DFT results

formula  space group  system  theory  remark  surface energy [J/m²]  experiment
MnFeSi2  #4  (100) slab  DFT (r2SCAN)  -  1.94  -
SbAsTe3  #62  (102) slab  r2SCAN+rVV10  -  0.25  -
Th4AlGe  I422  (103) surface  r2SCAN+rVV10  -  1.59  -
MnCu7  #225  (111) slab  DFT (r2SCAN)  -  1.49  -
PuB6  Pm-3m  (100) surface, ending in half a plane of Pu over B  DFT (r2SCAN)  -  2.54  -
AlF3  Cmcm  (110) surface  DFT (r2SCAN)  -  0.69  -
MnCo5Ge3  #193  (11-22) slab  DFT (r2SCAN)  -  1.38  -
Cu6BN  P-3m1  (0001) surface  DFT (r2SCAN)  -  0.06  -
Mg2SI2  #165  (01-12) slab  r2SCAN+rVV10  perhaps lowered by a distortion  0.23  -
PrCu4Al  #65  (110) slab  DFT (r2SCAN)  -  1.37  -
Na2PdO2  Cmc21  (021) surface  r2SCAN+rVV10  -  0.86  -
CsMgBr3 (cesium magnesium bromide)  #194  (11-20) slab, outermost layer Br, subsurface CsMgBr  r2SCAN+rVV10  -  0.25  -
CaAuBiSe3  #11  (010) slab, 8.1 Å film  DFT (r2SCAN)  doubtful: it includes the strain energy of another functional's geometry  0.42  -
UFeSi  #62  (100) slab, outermost layer Si, subsurface Fe  DFT (r2SCAN)  -  1.66  -
Hf3Ge2  #127  (221) slab  DFT (r2SCAN)  -  1.92  -
Y2Al  #62  (001) slab, outermost layer Y, subsurface Al  DFT (r2SCAN)  -  1.29  -
ScSi (scandium monosilicide)  #62  (211) slab  DFT (r2SCAN)  -  1.42  -
modderite (cobalt arsenide)  -  (101) slab  DFT (r2SCAN)  -  1.07  -
PbGeSe2  #6  (110) slab  r2SCAN+rVV10  -  0.30  -
FeAl2Ge  #136  (101) slab  DFT (r2SCAN)  -  1.29  -
Ru4Be3Si  #123  (112) slab  DFT (r2SCAN)  -  2.47  -
Ba2GeAs2  P21/c  (110) surface  DFT (r2SCAN)  -  0.52  -
V3C  #182  (11-21) slab  DFT (r2SCAN)  -  2.84  -
ramsdellite TiO2  Pnma  (100) surface, 18.8 Å film  MS2  doubtful: it includes the strain energy of another functional's geometry  0.75  TiO2 (rutile, P42/mnm): mean surface energy 2.2 J/m² (calorimetry)